First-principles data

| formula | symmetry | case | theory | remark | result |
|---|---|---|---|---|---|
| Ag$_2$BiAlS$_4$ | Pmn2$_1$ | at a temperature of 300 K | r2SCAN meta-GGA | - | median speed (heat carriers along the worst direction) 0.99 km/s; median lifetime (heat carriers along the worst direction) 13 ps |
| CaPd$_4$Ge$_2$ | P4$_2$/mnm | - | r2SCAN meta-GGA | metallic, and in good metals electrons carry most of the heat | bulk over shear modulus 3.31; longitudinal sound speed 4.64 km/s; transverse sound speed 2.15 km/s; mean sound speed 2.42 km/s; Debye temperature 280 K; minimum lattice thermal conductivity 0.75 W/(m K) |